tetragonal AgIn3P2Se2 (P-4m2), point defect O(P), in the growth that favours it most by r²SCAN+rVV10 with HSE06 band edges (remark: further charges may be stable) => formation energy at the VBM for charge state 0 2.35 eV, formation energy at the VBM for charge state -1 3.40 eV
monoclinic Gd5O4(TeO3)2I3 (C2/m) by DFT (r2SCAN) => calculated direct band gap 2.94 eV, calculated energy gap including spin-orbit interaction 2.68 eV
BaSr4Cu2N4 (P4/ncc) by DFT (r2SCAN) => average volume per atom 21.9 Å³ per atom
orthorhombic Ta4AgPd5 (Cmmm) by DFT (PBEsol) => average volume per atom 15.8 Å³ per atom